Calculated properties

Y4SbAs2P (P2/m, No. 10) by r²SCAN+rVV10 → interband ε2 (0.5 eV) 4.6, interband ε2 (0.75 eV) 1.8, interband ε2 (1 eV) 7.4, interband ε2 (1.25 eV) 12, interband ε2 (1.5 eV) 13, interband ε2 (2 eV) 10
InPd3Mg3 (R-3m, No. 166) by r2SCAN meta-GGA → interband ε2 (0.5 eV) 81, interband ε2 (0.75 eV) 57, interband ε2 (1 eV) 47, interband ε2 (1.25 eV) 25, interband ε2 (1.5 eV) 14, interband ε2 (2 eV) 5.6
YAgZn17 (R3m) by r2SCAN meta-GGA → interband ε2 (0.5 eV) 133, interband ε2 (0.75 eV) 115, interband ε2 (1 eV) 73, interband ε2 (1.25 eV) 46, interband ε2 (1.5 eV) 41, interband ε2 (2 eV) 31
NbW3 (Fm-3m) by r2SCAN meta-GGA → interband ε2 (0.5 eV) 37, interband ε2 (0.75 eV) 34, interband ε2 (1 eV) 31, interband ε2 (1.25 eV) 32, interband ε2 (1.5 eV) 30, interband ε2 (2 eV) 21
TlKAsSe3 (Pmmn, No. 59) by r²SCAN+rVV10 → interband ε2 (3 eV) 3.2, interband ε2 (5 eV) 7.2
CoSc6Sb2 (P-62m, No. 189) by r2SCAN meta-GGA → interband ε2 (3 eV) 12, interband ε2 (5 eV) 8.1
Ti2TaPt5 (Ibam) by r2SCAN meta-GGA → interband ε2 (3 eV) 24, interband ε2 (5 eV) 12
AlZnCa (R-3m, No. 166) by r2SCAN meta-GGA → interband ε2 (3 eV) 9.3, interband ε2 (5 eV) 5.3
Zn2Cu (Cmcm, No. 63) by r2SCAN meta-GGA → interband ε2 (3 eV) 18, interband ε2 (5 eV) 4.3
SrBaB12 (Fm-3m, No. 225) by r2SCAN meta-GGA → interband ε2 (0.5 eV) 0.00, interband ε2 (0.75 eV) 0.01, interband ε2 (1 eV) 0.02, interband ε2 (1.25 eV) 0.03, interband ε2 (1.5 eV) 0.06, interband ε2 (2 eV) 1.0
Sn2GaIn4 (R-3m, No. 166) by r2SCAN meta-GGA → interband ε2 (0.5 eV) 160, interband ε2 (0.75 eV) 90, interband ε2 (1 eV) 60, interband ε2 (1.25 eV) 42, interband ε2 (1.5 eV) 33, interband ε2 (2 eV) 19
Al9LaSr2 (R-3m, No. 166) by r2SCAN meta-GGA → interband ε2 (0.5 eV) 98, interband ε2 (0.75 eV) 72, interband ε2 (1 eV) 58, interband ε2 (1.25 eV) 43, interband ε2 (1.5 eV) 36, interband ε2 (2 eV) 26
Ni15Ca5B4 (P6_3/mmc, No. 194) by r2SCAN meta-GGA → interband ε2 (0.5 eV) 84, interband ε2 (0.75 eV) 62, interband ε2 (1 eV) 39, interband ε2 (1.25 eV) 31, interband ε2 (1.5 eV) 26, interband ε2 (2 eV) 18
GaIr2Mg2 (P4/mbm, No. 127) by r2SCAN meta-GGA → interband ε2 (0.5 eV) 0.14, interband ε2 (0.75 eV) 3.2, interband ε2 (1 eV) 6.8, interband ε2 (1.25 eV) 6.4, interband ε2 (1.5 eV) 10, interband ε2 (2 eV) 19
Y3Pd2Sn3 (P-62m) by r2SCAN meta-GGA → interband ε2 (0.5 eV) 66, interband ε2 (0.75 eV) 71, interband ε2 (1 eV) 38, interband ε2 (1.25 eV) 25, interband ε2 (1.5 eV) 21, interband ε2 (2 eV) 15
Sn2GaIn5 (Pbam, No. 55) by r2SCAN meta-GGA → interband ε2 (0.5 eV) 254, interband ε2 (0.75 eV) 112, interband ε2 (1 eV) 68, interband ε2 (1.25 eV) 45, interband ε2 (1.5 eV) 34, interband ε2 (2 eV) 18
Ba2CmReO6 (Fm-3m, No. 225) by r2SCAN meta-GGA → interband ε2 (0.5 eV) 0.40, interband ε2 (0.75 eV) 0.09, interband ε2 (1 eV) 0.01, interband ε2 (1.25 eV) 0.00, interband ε2 (1.5 eV) 0.00, interband ε2 (2 eV) 1.3
InAu4Mg2Y (R-3m, No. 166) by r2SCAN meta-GGA → interband ε2 (0.5 eV) 74, interband ε2 (0.75 eV) 53, interband ε2 (1 eV) 43, interband ε2 (1.25 eV) 39, interband ε2 (1.5 eV) 24, interband ε2 (2 eV) 16
Ag2Pt7La3 (R-3m, No. 166) by r2SCAN meta-GGA → interband ε2 (0.5 eV) 77, interband ε2 (0.75 eV) 55, interband ε2 (1 eV) 42, interband ε2 (1.25 eV) 29, interband ε2 (1.5 eV) 28, interband ε2 (2 eV) 25
Ta3W (Immm) by r2SCAN meta-GGA → interband ε2 (3 eV) 17, interband ε2 (5 eV) 16
La2CuZn4Ga3 (P-4m2) by r2SCAN meta-GGA → interband ε2 (0.5 eV) 79, interband ε2 (0.75 eV) 38, interband ε2 (1 eV) 27, interband ε2 (1.25 eV) 23, interband ε2 (1.5 eV) 20, interband ε2 (2 eV) 19
Zn2Au3Ca3 (Cmcm, No. 63) by r2SCAN meta-GGA → interband ε2 (0.5 eV) 93, interband ε2 (0.75 eV) 51, interband ε2 (1 eV) 37, interband ε2 (1.25 eV) 27, interband ε2 (1.5 eV) 25, interband ε2 (2 eV) 12
Au2Pd3Mg (P-62m, No. 189) by r2SCAN meta-GGA → interband ε2 (3 eV) 11, interband ε2 (5 eV) 4.6
Ga3In4PdBa2 (P-4m2, No. 115) by r2SCAN meta-GGA → interband ε2 (3 eV) 12, interband ε2 (5 eV) 5.3
Al2Ni3Fe3 (Pmmm, No. 47) by r2SCAN meta-GGA → interband ε2 (0.5 eV) 56, interband ε2 (0.75 eV) 43, interband ε2 (1 eV) 34, interband ε2 (1.25 eV) 23, interband ε2 (1.5 eV) 19, interband ε2 (2 eV) 15
AlRhSc (P-62m, No. 189) by r2SCAN meta-GGA → interband ε2 (0.5 eV) 96, interband ε2 (0.75 eV) 69, interband ε2 (1 eV) 38, interband ε2 (1.25 eV) 28, interband ε2 (1.5 eV) 21, interband ε2 (2 eV) 16
In4PtSr (Pmma, No. 51) by r2SCAN meta-GGA → interband ε2 (3 eV) 13, interband ε2 (5 eV) 5.0
BiZr3 (P2_1/m, No. 11) by r2SCAN meta-GGA → interband ε2 (3 eV) 15, interband ε2 (5 eV) 11
Ga7Pd5Y (Imm2, No. 44) by r2SCAN meta-GGA → interband ε2 (3 eV) 13, interband ε2 (5 eV) 8.5
AlGa3Ir4Y2 (P-4m2, No. 115) by r2SCAN meta-GGA → interband ε2 (0.5 eV) 50, interband ε2 (0.75 eV) 40, interband ε2 (1 eV) 25, interband ε2 (1.25 eV) 15, interband ε2 (1.5 eV) 21, interband ε2 (2 eV) 23
Y2Ru2Al (Immm) by r2SCAN meta-GGA → interband ε2 (0.5 eV) 52, interband ε2 (0.75 eV) 47, interband ε2 (1 eV) 46, interband ε2 (1.25 eV) 33, interband ε2 (1.5 eV) 23, interband ε2 (2 eV) 16
In3AsS2 (Immm, No. 71) by r2SCAN meta-GGA → interband ε2 (3 eV) 12, interband ε2 (5 eV) 8.0